r²SCAN predicts that a (0 0 1)-oriented surface of Zn2SiO4 phase IV (outermost layer 2 O, subsurface Zn) has a γ_surf of 0.7 J m⁻².
r²SCAN predicts that Cu2GeSe3 (Cmc2_1) (-1.5% equibiaxial strain in (010)) has a strain energy of 4.001 meV per atom and a mean in-plane stress σ_∥ (positive = tensile) of -1.906 GPa.
r²SCAN predicts that Ca2HfRuO6 (P2_1/c) has an orbital-resolved DOS at E_F for Ca 3d (eV⁻¹ per Ca atom) of 0.007, an orbital-resolved DOS at E_F for Hf 5d (eV⁻¹ per Hf atom) of 0.023, an orbital-resolved DOS at E_F for Ru 4d (eV⁻¹ per Ru atom) of 0.53 and an orbital-resolved DOS at E_F for O 2p (eV⁻¹ per O atom) of 0.039.
r2SCAN+U predicts that NaMnBrCl2 (Cmcm) has a shortest Mn–Cl bond length of 2.56 Å, a shortest Mn–Br bond length of 2.71 Å and a shortest Na–Br bond length of 2.92 Å.
GW (G0W0@HSE06) gives Ga2ScAlO6 (C2/m) a computed band-gap energy of 4.3 eV.
r²SCAN predicts that Zn2B2O5 (P-1) has an effective mass of electrons of 0.44 m_0.
GGA-PBEsol predicts that CaAu5 (P6/mmm) has a volume per atom of 20 Å³ per atom.
r²SCAN predicts that a (1 1 0)-oriented surface of half-Heusler TaCoSn (outermost layer TaCoSn, subsurface TaCoSn) has a height of occupied surface states above the valence-band maximum (VBM) of 0.33 eV, an unoccupied surface-state position below the conduction band edge of 0.73 eV and a mean of the two principal surface stresses (tension positive) of 2.0 N/m.
r2SCAN with HSE06 band edges gives Li_Mg in rock salt MgO (remark: further charges may be stable) a PL band width W(300 K) for electron capture by the 0 state of 0.72 eV.
GGA-PBEsol gives ordered Zr0.5Ti2.5Sn (Pmm2) a formation energy from the elements of -0.3 eV per atom.
r²SCAN gives Sr2SnO(PO4)2 (C2/c) an elastic shear modulus of 47.6 GPa, a modulus of elasticity in tension of 124 GPa, a lateral contraction ratio ν of 0.30, a theoretical density of 4.68 g cm⁻³, a bulk modulus of 102 GPa and a universal anisotropy of 1.1.
r2SCAN+rVV10 with HSE06 band edges gives Sn_In in InAlTe3 (Cc) a number of unpaired spins in charge state +1 of 0.00, a number of unpaired spins in charge state 0 of 1 and a number of unpaired spins in charge state -1 of 0.00.